Simulation summary

Q: What does PET-OMat-S (machine-learned potential) give for Ni10ZrCa in #191?
A: The volume of the unit cell is 157.7 Å³ and the number of atoms in the cell is 12.

Q: What does r²SCAN give for GeSiCSn in I212121?
A: The volume of the unit cell (Z = 4) is 286.9 Å³.

Q: What does SevenNet-0 (machine-learned potential) give for tin(IV) oxide in #154?
A: The volume of the unit cell is 159.1 Å³ and the number of formula units Z is 3.

Task: estimate the r²SCAN result for SnMnTi in #194.
Answer: volume of the unit cell (6 atoms) 105.8 Å³

Task: estimate the r²SCAN result for Ga8Cu7NaO16 in #1.
Answer: volume of the unit cell 387.5 Å³, number of atoms in the cell 32 and volume per atom 12.11 Å³

Task: estimate the r²SCAN result for SnSiP2 in R3m.
Answer: volume of the unit cell (hexagonal axes) 292.8 Å³ and number of atoms in the cell 12

Task: estimate the HSE06 result for SnGe4Se6 in #12.
Answer: volume of the unit cell (Z = 2) 557.8 Å³

Q: What does PBEsol give for barium bromide iodide in #62?
A: The volume of the unit cell is 428.6 Å³ and the number of atoms in the cell is 12.

Task: estimate the SG4 result for Sn5Ge10Si in #156.
Answer: volume of the unit cell 414.6 Å³, number of formula units Z 1 and volume per atom 25.91 Å³

Task: estimate the HSE06 result for HfRb4S4 in #121.
Answer: volume of the unit cell 829.9 Å³ and number of atoms in the cell 18

Task: estimate the MACE-MPA-0+D3(BJ) (machine-learned potential) result for AlAsO4 in I-4.
Answer: volume of the unit cell 199.7 Å³ and number of formula units Z 2

Task: estimate the r²SCAN result for Ag4Ca3Sr in #156.
Answer: volume of the unit cell (8 atoms) 261.2 Å³ and volume per atom 32.66 Å³

Task: estimate the r2SCAN+rVV10 result for PbNi2Lu2 in #141.
Answer: volume of the unit cell (20 atoms) 385.8 Å³

Task: estimate the PET-OMAD-S (machine-learned potential) result for PbPd2Sc2 in #127.
Answer: volume of the unit cell (Z = 2) 190.7 Å³ and volume per atom 19.07 Å³

Q: What does r²SCAN give for simple cubic germanium?
A: The volume of the unit cell is 19.11 Å³ and the number of atoms in the cell is 1.

Task: estimate the LDA result for Ir2CaBaGe6 in #38.
Answer: volume of the unit cell 391.1 Å³ and number of formula units Z 2

Q: What does r2SCAN+rVV10 give for Bi2Cd in #164?
A: The volume of the unit cell is 91.86 Å³ and the number of atoms in the cell is 3.

Q: What does TM give for Pb2RaP2 in #164?
A: The volume of the unit cell (5 atoms) is 156.2 Å³.

Task: estimate the HSEsol result for RuMgAs in #129.
Answer: volume of the unit cell (Z = 2) 98.99 Å³

Task: estimate the HSE06 result for CaAuP in P63/mmc.
Answer: volume of the unit cell 125.3 Å³ and number of formula units Z 2

Task: estimate the PBEsol result for KNaTa2Se6 in P4/mmm.
Answer: volume of the unit cell (10 atoms) 255.3 Å³

Q: What does r2SCAN+rVV10 give for InLa3Te6 in #58?
A: The volume of the unit cell (Z = 4) is 1323 Å³ and the volume per atom is 33.08 Å³.

Q: What does PBE+D3 give for Sn3C2Ge in #8?
A: The volume of the unit cell is 484.9 Å³ and the number of formula units Z is 4.

Q: What does BEEF-vdW give for monoammonium arsenate in #122?
A: The volume of the unit cell is 478.1 Å³, the number of atoms in the cell is 48 and the volume per atom is 9.960 Å³.

Task: estimate the PBEsol result for Be4Te3O in #215.
Answer: volume of the unit cell 138.1 Å³ and number of atoms in the cell 8

Task: estimate the r2SCAN+rVV10 result for KI2 in #12.
Answer: volume of the unit cell 550.0 Å³ and number of atoms in the cell 12

Q: What does EAM (force field) give for Ni5Zr in #65?
A: The volume of the unit cell is 144.5 Å³ and the number of formula units Z is 2.

Q: What does r²SCAN give for W2ZrN4 in #162?
A: The volume of the unit cell (21 atoms) is 239.4 Å³.

Task: estimate the r²SCAN result for ScMn2Li3Se6 in #12.
Answer: volume of the unit cell (Z = 2) 468.7 Å³

Task: estimate the r²SCAN result for Cr5B in Cmcm.
Answer: volume of the unit cell (Z = 4) 270.7 Å³

Q: What does r²SCAN give for WNbTlO6 in #46?
A: The volume of the unit cell (36 atoms) is 569.2 Å³.

Task: estimate the LDA result for Zn2AuY3 in #123.
Answer: volume of the unit cell 126.8 Å³ and number of formula units Z 1